First-principles data

r2SCAN+rVV10 predicts that Sc$_{2}$SbTe (P6$_{3}$/mmc) has a one-dimensional rms displacement of Sc atoms at 0 K of 0.049 angstrom, a one-dimensional rms displacement of Sb atoms at 0 K of 0.037 angstrom and a one-dimensional rms displacement of Te atoms at 0 K of 0.037 angstrom.